Simulation summary

* CsKReBr6 (F-43m): r²SCAN (remark: not the ground state) unit cell volume (36 atoms) 1211 Å³
* V2Pd (Cmmm): BEEF-vdW cell volume V 170.4 Å³, number of formula units Z 4, volume per atom 14.20 Å³
* YGaSe3 (Pnma): MACE-MPA-0+D3(BJ) (machine-learned potential) unit cell volume (20 atoms) 449.5 Å³, volume per atom 22.47 Å³
* HgOS (R-3m, no. 166): r2SCAN+rVV10 volume of the unit cell (hexagonal axes, 72 atoms) 1558 Å³
* PdTi3S6 (P31m, no. 157): r²SCAN unit cell volume 190.1 Å³, number of atoms in the cell 10, volume per atom 19.01 Å³
* KAsSeS (Cc, no. 9): rev-vdW-DF2 unit cell volume (16 atoms) 471.8 Å³
* Ta3Si (Pm-3m, no. 221): AM05 cell volume 65.76 Å³, number of atoms in the cell 4, volume per atom 16.44 Å³
* defect chalcopyrite mercury gallium sulfide: r2SCAN-L conventional cell volume (Z = 2) 323.0 Å³, volume per atom 23.07 Å³